First-principles data

We ran HSE06 on K2AgVCl6 in C2/m and found that its max abs(m) in V atomic spheres is 1.75 Bohr magnetons.
We ran r²SCAN on LaYO2Se in P2_1/m (600 K) and found that its median velocity of phonons carrying heat along the best-conducting direction is 2.0 km/s and its median lifetime of phonons carrying heat along the best-conducting direction is 3.4 ps.
We ran r²SCAN on Sr2Ge2S5 in P2_1/c and found that its volume per atom is 24.1 Å³ per atom.
When PbInSe2Br in P21/m is calculated with HSE06, the computed Eg (direct) is 2.20 eV, the computed band-gap energy (incl. SOC) is 1.71 eV and the computed minimum direct band gap with spin-orbit coupling is 2.06 eV.